Computed values

hexagonal Co2La (No. 191) / DFT (PBE) / energy of formation: -0.06 eV per atom
ZrGeO4 (P4/nbm) / DFT (PBEsol) / energy of formation: -2.62 eV per atom
orthorhombic AuYSCl2 (No. 62) / DFT (r2SCAN) / net moment: 0.00 μB per atom
monoclinic U3Hg2Sr2O12 (No. 12) / hybrid DFT (HSE06) / calculated band gap: 2.45 eV
trigonal PaZnSbO6 (No. 149) / DFT (r2SCAN) / calculated least direct gap: 3.13 eV
MgHgS2 (P-4m2) / HSE06@PBE / calculated smallest direct gap: 2.123 eV
rhombohedral IrYH6 (No. 166) / the RPA on formation and cohesion (on PBE's orbitals) / formation energy by the RPA: -0.43 eV per atom / cohesive energy by the RPA: 3.56 eV per atom
tetragonal Mo4LaB4 (No. 86) / DFT (r2SCAN) / energy of formation: -0.28 eV per atom
AgCoCrF6 (Pc) / r²SCAN+U / largest atomic moment: 2.65 μB / magnetisation: 0.60 T / lead of parallel spins over the best other order: 2 meV per magnetic atom
trigonal Al3CuPt (No. 156) / DFT (PBEsol) / resistivity at 300 K: 8.6 μΩ cm
monoclinic SrSiS2 (No. 11) / DFT (r2SCAN) / net moment: 0.00 μB per atom
tetragonal PtNiNb (No. 102) / DFT (r2SCAN) / shear modulus: 60.6 GPa / Young's modulus: 167 GPa